We ran r2SCAN+rVV10 on Sr2Ge2Sb (space group P4/mbm) and found that its resistivity times mean free path along worst axis is 37.1 ×10⁻¹⁶ Ω m².